Computed values

We ran rMS-RPBEl on MoO2Y2 (I4/mmm) (remark: another spin order may be lower) and found that its net magnetisation per formula unit is 4.02 μ_B.

When ORe2Ti4 (Fd-3m) is calculated with r²SCAN, the net magnetisation per formula unit is 0.00 μ_B.

We ran r²SCAN on CeNaP2Se6 (P21/c) and found that its net magnetisation per formula unit is 1.0 μ_B.

When CrO14S2Sb2 (R-3) is calculated with r²SCAN, the net magnetisation per formula unit is 0.00 μ_B.

We ran PBE on FeNiO4Rb2 (I-4) and found that its net magnetisation per formula unit is 2.0 μ_B.

We ran SCAN on CaCrO6ReSr (F-43m) (remark: doubtful; another spin order may be lower) and found that its net magnetisation per formula unit is 1.0 μ_B.

When Ga2NiPd6 (Fmmm) is calculated with r²SCAN, the net magnetisation per formula unit is 0.00 μ_B.

When AcGe2Pt (Cmcm) is calculated with r²SCAN, the net magnetisation per formula unit is 0.00 μ_B.

We ran PBE+U on Gd4Ge6Ru7 (Im-3m) (remark: another spin order may be lower) and found that its net magnetisation per formula unit is 27.68 μ_B.

We ran r²SCAN on AuPdZr (Pnma) and found that its net magnetisation per formula unit is 0.00 μ_B.

We ran r2SCANh on CdCu2S3SeSn (Cm) and found that its net magnetisation per formula unit is 0.00 μ_B.

When Co2KO6Y (P4/mmm) is calculated with AM05, the net magnetisation per formula unit is 3.89 μ_B.

We ran r²SCAN on Ti4Ni2P3 (Amm2) and found that its net magnetisation per formula unit is 0.00 μ_B.

When TiTaCo4Ag2 (P-4m2) is calculated with TM (remark: another spin order may be lower), the net magnetisation per formula unit is 0.77 μ_B.

We ran r²SCAN on LaPt4Tl (P63mc) and found that its net magnetisation per formula unit is 0.00 μ_B.

We ran r²SCAN on CaMnOsGe2 (I-4m2) and found that its net magnetisation per formula unit is 2.99 μ_B.